When a dilute Ga impurity in RhTe (rhodium telluride) (space group P6_3/mmc) is calculated with r2SCAN meta-GGA (remark: it replaces Te), the heat of solution ΔH_sol at the solubility limit is 0.23 eV and the misfit volume ΔV is -8.5 Å³ per solute atom.
When a dilute Si impurity in Pd3Te2 (palladium telluride) (space group Cmcm) is calculated with r2SCAN meta-GGA (remark: it replaces Te), the heat of solution ΔH_sol at the solubility limit is 0.51 eV and the misfit volume ΔV is -10.1 Å³ per solute atom.